DFT results

C10H10N4O2 (C2/c) / r2SCAN+rVV10 / band-gap shift per unit pressure: -101 meV/GPa / calculated band gap volume deformation potential: 1.09 eV / calculated dE_g^dir/d ln V: 0.95 eV / modulus of hydrostatic compression: 10.8 GPa